DFT results

Li₂CaNbF₈ [I4̄] by r²SCAN → magnetic polarization J 0.087 T
Tl2CaUSe4 [P2/m] by r²SCAN+rVV10 → magnetic polarization J 0.099 T